DFT results

| Formula | Symmetry | Theory | Conduction-band effective mass along c [m₀] |
|---|---|---|---|
| Rb4TlCl5 | I4/m | r²SCAN+rVV10 | 0.25 |